Calculated properties

Task: estimate the r2SCAN meta-GGA result for orthorhombic Ni1 S3 Tl1 U1 in #63.
Answer: principal EFG component V_zz at the Tl site 2.54 ×10²¹ V/m², thallium electric field gradient (EFG) asymmetry parameter 0.88, principal EFG component V_zz at the Ni site -4.63 ×10²¹ V/m², nickel electric field gradient (EFG) asymmetry parameter 0.65, magnitude of e²qQ/h at the Ni site 18.1 MHz and frequency of the uppermost Ni NQR line 9.68 MHz

Task: estimate the r2SCAN meta-GGA result for Ba2Ir2Zn3Ga in Cm.
Answer: principal EFG component V_zz at the Ga site 7.18 ×10²¹ V/m², gallium electric field gradient (EFG) asymmetry parameter 0.12, magnitude of e²qQ/h at the Ga site 29.7 MHz and frequency of the uppermost Ga NQR line 14.9 MHz

Q: What does r2SCAN meta-GGA give for hexagonal Al2 La1 Pd4 Y1 in #187?
A: The principal EFG component V_zz at the La site is -13.5 ×10²¹ V/m², the lanthanum electric field gradient (EFG) asymmetry parameter is 0.00, the magnitude of e²qQ/h at the La site is 67.4 MHz, the frequency of the uppermost La NQR line is 14.4 MHz, the principal EFG component V_zz at the Y site is -5.02 ×10²¹ V/m² and the yttrium electric field gradient (EFG) asymmetry parameter is 0.00.

Task: estimate the r2SCAN+rVV10 result for monoclinic Cl7 Rb3 Th1 in #8.
Answer: principal EFG component V_zz at the Th site 8.70 ×10²¹ V/m², thorium electric field gradient (EFG) asymmetry parameter 0.98, magnitude of e²qQ/h at the Th site 654 MHz and frequency of the uppermost Th NQR line 174 MHz

Q: What does r2SCAN meta-GGA give for Pd3PtBi2 in Immm?
A: The principal EFG component V_zz at the Bi site is -14.9 ×10²¹ V/m², the bismuth electric field gradient (EFG) asymmetry parameter is 0.28, the magnitude of e²qQ/h at the Bi site is 152 MHz and the frequency of the uppermost Bi NQR line is 25.2 MHz.

Task: estimate the r2SCAN meta-GGA result for monoclinic As2 Cl1 La5 O10 in #12.
Answer: principal EFG component V_zz at the As site -25.7 ×10²¹ V/m², arsenic electric field gradient (EFG) asymmetry parameter 0.16, magnitude of e²qQ/h at the As site 193 MHz, frequency of the uppermost As NQR line 96.9 MHz, principal EFG component V_zz at the Cl site -3.45 ×10²¹ V/m² and chlorine electric field gradient (EFG) asymmetry parameter 0.98

Q: What does r2SCAN+rVV10 give for orthorhombic Al1 Ga1 Sr2 Te5 in #36?
A: The principal EFG component V_zz at the Ga site is 2.71 ×10²¹ V/m², the gallium electric field gradient (EFG) asymmetry parameter is 0.68, the magnitude of e²qQ/h at the Ga site is 11.2 MHz, the frequency of the uppermost Ga NQR line is 6.03 MHz, the principal EFG component V_zz at the Al site is 0.55 ×10²¹ V/m² and the aluminum electric field gradient (EFG) asymmetry parameter is 0.75.

Task: estimate the r2SCAN meta-GGA result for pyrite-type SnN₂.
Answer: principal EFG component V_zz at the Sn site 0.54 ×10²¹ V/m², tin electric field gradient (EFG) asymmetry parameter 0.00, principal EFG component V_zz at the N site 8.81 ×10²¹ V/m², nitrogen electric field gradient (EFG) asymmetry parameter 0.00, magnitude of e²qQ/h at the N site 4.35 MHz and frequency of the uppermost N NQR line 3.26 MHz

Q: What does r2SCAN+U give for monoclinic Cu2 Fe1 Li3 O6 in #12?
A: The principal EFG component V_zz at the Cu site is -0.69 ×10²¹ V/m², the copper electric field gradient (EFG) asymmetry parameter is 0.56, the magnitude of e²qQ/h at the Cu site is 3.66 MHz, the frequency of the uppermost Cu NQR line is 1.92 MHz, the principal EFG component V_zz at the Fe site is 1.35 ×10²¹ V/m² and the iron electric field gradient (EFG) asymmetry parameter is 0.18.

Task: estimate the r2SCAN+rVV10 result for tetragonal Eu1 H2 I2 Sr1 in #99.
Answer: principal EFG component V_zz at the Sr site 3.23 ×10²¹ V/m², strontium electric field gradient (EFG) asymmetry parameter 0.00, magnitude of e²qQ/h at the Sr site 23.8 MHz, frequency of the uppermost Sr NQR line 3.97 MHz, principal EFG component V_zz at the Eu site 8.58 ×10²¹ V/m² and europium electric field gradient (EFG) asymmetry parameter 0.00

Q: What does r2SCAN+rVV10 give for CsYMgS3 in Cmcm?
A: The principal EFG component V_zz at the Mg site is -1.54 ×10²¹ V/m², the magnesium electric field gradient (EFG) asymmetry parameter is 0.36, the magnitude of e²qQ/h at the Mg site is 7.43 MHz and the frequency of the uppermost Mg NQR line is 2.17 MHz.

Task: estimate the r2SCAN meta-GGA result for monoclinic Li3 Pu1 Se6 Ti2 in #12.
Answer: principal EFG component V_zz at the Ti site 5.09 ×10²¹ V/m², titanium electric field gradient (EFG) asymmetry parameter 0.04, magnitude of e²qQ/h at the Ti site 30.4 MHz and frequency of the uppermost Ti NQR line 6.52 MHz

Task: estimate the r2SCAN meta-GGA result for Ca3YIn2 in Pmc21.
Answer: principal EFG component V_zz at the Y site -3.53 ×10²¹ V/m² and yttrium electric field gradient (EFG) asymmetry parameter 0.42

Q: What does r2SCAN meta-GGA give for tetragonal B2 C1 Cu2 Y1 in #139?
A: The principal EFG component V_zz at the Y site is 5.42 ×10²¹ V/m², the yttrium electric field gradient (EFG) asymmetry parameter is 0.00, the principal EFG component V_zz at the Cu site is -0.29 ×10²¹ V/m², the copper electric field gradient (EFG) asymmetry parameter is 0.00, the magnitude of e²qQ/h at the Cu site is 1.55 MHz and the frequency of the uppermost Cu NQR line is 0.773 MHz.

Q: What does r2SCAN+rVV10 give for orthorhombic Cd1 Cs2 Hf1 Te4 in #70?
A: The principal EFG component V_zz at the Hf site is -4.49 ×10²¹ V/m², the hafnium electric field gradient (EFG) asymmetry parameter is 0.76, the magnitude of e²qQ/h at the Hf site is 366 MHz, the frequency of the uppermost Hf NQR line is 73.5 MHz, the principal EFG component V_zz at the Te site is 22.7 ×10²¹ V/m² and the tellurium electric field gradient (EFG) asymmetry parameter is 0.05.

Task: estimate the r2SCAN meta-GGA result for monoclinic C1 S1 Sc4 Se2 in #10.
Answer: principal EFG component V_zz at the C site -0.29 ×10²¹ V/m², carbon electric field gradient (EFG) asymmetry parameter 0.05, principal EFG component V_zz at the S site -1.29 ×10²¹ V/m², sulfur electric field gradient (EFG) asymmetry parameter 0.91, magnitude of e²qQ/h at the S site 2.16 MHz and frequency of the uppermost S NQR line 1.22 MHz